Computed values

formula & symmetry & case & theory & remark & result \\
\hline
LaV₃SiBi & P-6m2, #187 & - & r2SCAN & - & largest atomic moment 1.91 μB; magnetisation 0.11 T; size of the spin polarisation at Fermi level 4 %; lead of parallel spins over the best other order -122 meV per magnetic atom \\
AuInO₂ & R-3m, #166 & free carriers (electrons) & HSE06 + spin-orbit coupling & - & Seebeck coefficient at 600 K (doping 1e+18 per cm³) -477 μV/K; Seebeck coefficient at 600 K (doping 1e+19 per cm³) -282 μV/K; Seebeck coefficient at 600 K (doping 1e+20 per cm³) -112 μV/K \\
C₈H₂₄N₂O₄S & P4₂/nmc, #137 & - & r2SCAN+rVV10 & - & hole mass (in the ab plane) 49 m_e; hole mass (along c) 25 m_e \\
Fe₄Ni₃ & I4/mmm, #139 & - & r2SCAN + spin-orbit coupling & - & spin magnetisation 2.01 T \\
Zr₆CuAs₂(10-10) & P-62m, #189 & Zr termination above As, Zr and Zr₂Cu & r2SCAN & - & surface energy 1.69 J/m² \\
BaZn₂GaSi & I4mm, #107 & - & r2SCAN & - & permittivity at 633 nm (ε1) 6.4; permittivity at 633 nm (ε2) 17 \\
K4BeAs2 & R-3m & electrons & r2SCAN + spin-orbit coupling & - & Seebeck coefficient at 600 K (doping 1e+18 per cm³) -427 μV/K; Seebeck coefficient at 600 K (doping 1e+19 per cm³) -234 μV/K; Seebeck coefficient at 600 K (doping 1e+20 per cm³) -83 μV/K \\
Sr₆Pt₂Pd & P-31m, #162 & - & HSE06 & - & calculated band gap 0.00 eV \\
Ba₃CeScS₆ & R-3c, #167 & - & r2SCAN+rVV10 shifted to the HSE06 gap & - & refractive index at long wavelengths 2.18; electronic permittivity 4.75; refractive index at 589 nm 2.27; birefringence at long wavelengths 0.124; birefringence at 589 nm 0.195; Abbe number 11 \\
NaCaIrH₆ & F-43m, #216 & - & r2SCAN & - & highest NQR line (H) 0.063 MHz \\
tetragonal BaC₂ & I4/mmm, #139 & - & PBE+D3 & - & calculated least direct gap 2.28 eV \\
AgMgVCl₆ & P-31c, #163 & - & r2SCAN+U shifted to the HSE06 gap & - & calculated onset above band gap 0.12 eV; onset of direct absorption at 10 per μm 4.25 eV; direct absorption at 589 nm 0.00 per μm; efficiency of an ideal solar cell 0.5 μm thick by direct absorption 6.3 % \\
LaGa₃(BO₃)₄ & R32, #155 & - & r2SCAN & - & distance to the next valence band 0.29 eV \\
Sn₆Si₃Ge & R3m, #160 & - & r2SCAN+rVV10+SOC & - & volume 28.7 Å³ per atom \\
Ca₂Pd₄GaAs₃ & P-4m2, #115 & - & r2SCAN & - & band centre from the Fermi level (filled shells, As 4s) -11.55 eV; electrons per atom (filled shells, As 4p) 3.8; band centre from the Fermi level (filled shells, As 4p) -3.76 eV \\
Ba₂SiTe₂Se₂ & P2₁/m, #11 & at 600 K & r2SCAN+rVV10 & - & lattice thermal conductivity within one 100 nm grain (a) 0.44 W/(m K); lattice thermal conductivity within one 100 nm grain (b) 0.63 W/(m K); lattice thermal conductivity within one 100 nm grain (c) 0.49 W/(m K) \\
Y₂Ag₅Zn₁₂ & R-3m, #166 & - & r2SCAN & - & states at the Fermi level per eV per atom of its element (Y 4d) 1.12; states at the Fermi level per eV per atom of its element (Ag 4d) 0.043; states at the Fermi level per eV per atom of its element (Zn 3d) 0.008 \\
MgZrSe₂ & P6₃/mmc, #194 & - & SG4 & doubtful: the gap is so narrow that the bands may be inverted & hole mass (harmonic mean over directions) 0.363 m_e \\
NaAlTe₂ & I-42d, #122 & - & r2SCAN+rVV10 shifted to the HSE06 gap & - & refractive index at long wavelengths 2.37; electronic permittivity 5.61; refractive index at 589 nm 2.55; birefringence at long wavelengths 0.080; birefringence at 589 nm 0.078; Abbe number 10 \\
MgHgZn₂S₄ & I-42m, #121 & free carriers (electrons) & HSE06 + spin-orbit coupling & - & highest power factor over relaxation time (300 K) 1.9 ×10¹⁰ W/(m K² s); highest power factor over relaxation time (600 K) 5.1 ×10¹⁰ W/(m K² s); highest power factor over relaxation time (900 K) 9.0 ×10¹⁰ W/(m K² s) \\
Nb3Sb(PO4)6 & R3 & - & r2SCAN & - & mean electron effective mass 7.40 electron masses \\
YCu₂O₄ & C2/c, #15 & cadmium at the copper position (CdCu), 1 in 8 & PBEsol & doubtful: it relaxed to a cell whose proportions differ from the given one's by over 8% & substitution energy -0.18 eV \\
B20 OsSi(221) & - & - & r2SCAN & may be polar & surface energy 2.54 J/m² \\
Ba₃Pd₄Bi₂ & C2/m, #12 & - & r2SCAN+rVV10 & - & elastic constant (C44) 25.0 GPa; elastic constant (C55) 22.1 GPa; elastic constant (C66) 16.8 GPa; elastic constant (C15) -11.3 GPa; elastic constant (C25) 6.6 GPa; elastic constant (C35) 12.7 GPa \\